Calculated properties

| Compound | Space group | System | Method | Result |
|---|---|---|---|---|
| TaWCo6 | P-6m2, hexagonal | - | PBE | mean density of states in a window of roughly ±0.2 eV centred on EF 1.019 states/eV per atom |
| NiRu | R-3m, rhombohedral | lattice parameters set to NiCu values | r²SCAN | mean density of states in a window of roughly ±0.2 eV centred on EF 1.006 states/eV per atom; ⟨vF⟩ 4.520 10⁵ m/s; maximum local spin moment 0.000 μ_B; unscreened plasma energy averaged over polarisation directions 8.553 eV; ab-plane unscreened plasma frequency 9.064 eV; intraband plasma frequency ωp (E ∥ c) 7.427 eV |
| AuCuAl | F-43m, cubic | - | PBE | mean density of states in a window of roughly ±0.2 eV centred on EF 0.355 states/eV per atom; ⟨vF⟩ 11.82 10⁵ m/s |
| NiAs-type PtSn | - | (0001)-plane biaxial strain: -3.6%, cell clamped out of plane | PBE | mean density of states in a window of roughly ±0.2 eV centred on EF 0.342 states/eV per atom; ⟨vF⟩ 9.848 10⁵ m/s; strain-induced change in total energy 52.41 meV/atom; ⟨σ∥⟩ (tension positive) -12.10 GPa |
| RhO2 | P42/mnm | - | r²SCAN | mean density of states in a window of roughly ±0.2 eV centred on EF 0.604 states/eV per atom; unscreened plasma energy averaged over polarisation directions 3.665 eV; ab-plane unscreened plasma frequency 3.854 eV; intraband plasma frequency ωp (E ∥ c) 3.256 eV; ⟨ρλ⟩ (orientational average) 11.26 10⁻¹⁶ Ω m²; product of resistivity and electron mean free path in the ab plane 10.70 10⁻¹⁶ Ω m² |
| TaWMo2 | P2/m, monoclinic | - | PBEsol | mean density of states in a window of roughly ±0.2 eV centred on EF 0.405 states/eV per atom; ⟨vF⟩ 7.593 10⁵ m/s; Hill shear modulus 123.0 GPa; VRH-averaged elastic modulus E 321.0 GPa; unscreened plasma energy averaged over polarisation directions 7.017 eV; ⟨ρλ⟩ (orientational average) 9.154 10⁻¹⁶ Ω m² |
| LaZn | Pm-3m | - | LDA | mean density of states in a window of roughly ±0.2 eV centred on EF 0.987 states/eV per atom; ⟨vF⟩ 4.475 10⁵ m/s |
| RuTaAl2 | I4/mmm | on the lattice of TiTaAl2 | PBE | mean density of states in a window of roughly ±0.2 eV centred on EF 1.012 states/eV per atom; ⟨vF⟩ 3.880 10⁵ m/s |